First-principles data

| crystal | symmetry | functional | result |
|---|---|---|---|
| Sn2HfSSe5 | P3m1 | rVV10 | conventional cell volume (Z = 1) 236.2 Å³ |
| vanadium oxydibromide | Imm2 | r2SCAN+U | conventional cell volume 179.6 Å³; number of formula units Z 2 |
| Sc3SbIn2F14 | Imm2 | CHGNet 0.3.0 (machine-learned potential) | conventional cell volume (40 atoms) 628.0 Å³ |
| Zr5Ge3Te | P21/c | r2SCAN meta-GGA | conventional cell volume (36 atoms) 732.2 Å³; volume per atom 20.34 Å³ |
| CsCl-type TiZn | - | DFT-LDA | conventional cell volume 28.85 Å³; number of formula units Z 1 |
| YSbO4 | I41/a | r2SCAN meta-GGA | conventional cell volume (24 atoms) 301.9 Å³ |
| Ga2RuO5 | C2/m | r2SCAN meta-GGA | conventional cell volume (32 atoms) 389.4 Å³ |
| CaAl3 | Fm-3m | r2SCAN meta-GGA | conventional cell volume 320.9 Å³; number of atoms in the cell 16; volume per atom 20.05 Å³ |